Crystal  Symmetry  Method  Result
MgZnY₄O₈  F-43m, no. 216  DFT (LDA)  volume of the conventional unit cell (56 atoms) 768.3 Å³
UCo₄In  F-43m, no. 216  PET-OMat-S (machine-learned potential)  volume of the conventional unit cell (24 atoms) 336.5 Å³; volume per atom 14.02 Å³
Ti₄PdPt₃Sn₄  P-43m, no. 215  DFT (r2SCAN)  volume of the conventional unit cell 237.1 Å³; number of atoms in the cell 12
C₂₆H₁₆N₆  P-1, no. 2  r²SCAN+rVV10  volume of the conventional unit cell (Z = 1) 502.6 Å³; volume per atom 10.47 Å³
Mo₂Ta₂C₃  C2/m, no. 12  DFT-PBEsol  volume of the conventional unit cell 164.1 Å³; number of formula units Z 2
Sn₂SiGe₇C₁₀  C2, no. 5  GFN1-xTB (tight binding)  volume of the conventional unit cell (40 atoms) 497.0 Å³; volume per atom 12.43 Å³
LaAlN₂  P2₁2₁2₁, no. 19  DFT (r2SCAN)  volume of the conventional unit cell 223.0 Å³; number of atoms in the cell 16; volume per atom 13.94 Å³
Cs₂CePaSe₄  P2/m, no. 10  r²SCAN+rVV10  volume of the conventional unit cell (8 atoms) 272.2 Å³
γ-iron orthosilicate  -  DFT-PBE  volume of the conventional unit cell 562.1 Å³; number of formula units Z 8
Ti₂YScO₆  P3m1, no. 156  DFT-PBE  volume of the conventional unit cell (Z = 1) 109.9 Å³
W₂MoS₆  Cm, no. 8  PET-MAD-S 1.6+D3(BJ) (machine-learned potential)  volume of the conventional unit cell 320.9 Å³; number of atoms in the cell 18
Zn₂Ge₂SbAs₃  C2, no. 5  hybrid DFT (HSE06)  volume of the conventional unit cell 386.4 Å³; number of formula units Z 2
Mg₂LaAu₄Zn  R-3m, no. 166  DFT-PBEsol  volume of the conventional unit cell (hexagonal axes, 24 atoms) 470.6 Å³
BaCaNb₂O₆  Amm2, no. 38  revPBE  volume of the conventional unit cell 275.8 Å³; number of atoms in the cell 20; volume per atom 13.79 Å³
η-Ti₃N₂  -  HSE12  volume of the conventional unit cell (hexagonal axes) 163.2 Å³; number of atoms in the cell 15
Ca2BiNbO6  R-3  MACE-MPA-0 (machine-learned potential)  volume of the conventional unit cell (hexagonal axes) 437.6 Å³; number of atoms in the cell 30
SrCaCu2As2  P-3m1  rMS-RPBEl  volume of the conventional unit cell 130.3 Å³; number of formula units Z 1
MgHg2CdS4  I-42m  r²SCAN+rVV10  volume of the conventional unit cell 393.8 Å³; number of formula units Z 2
Hf₄Nb₄ZnIn  Cmmm, no. 65  BEEF-vdW  volume of the conventional unit cell 397.4 Å³; number of atoms in the cell 20
Mo₄S₃Se₃Te₂  P3m1, no. 156  PBE+D3(BJ)  volume of the conventional unit cell (12 atoms) 236.6 Å³
Ti₆FeSb₂  Fm-3m, no. 225  DFT-PBE  volume of the conventional unit cell (36 atoms) 640.4 Å³
NbCo₂  Fd-3m, no. 227  DFT-PBEsol  volume of the conventional unit cell 293.5 Å³; number of atoms in the cell 24
Ag₂SrSnCl₆  R3, no. 146  DFT (r2SCAN)  volume of the conventional unit cell (hexagonal axes) 831.4 Å³; number of formula units Z 3; volume per atom 27.71 Å³
cubic Sc2O3  Ia-3  r²SCAN+rVV10  volume of the conventional unit cell 945.6 Å³; number of formula units Z 16; volume per atom 11.82 Å³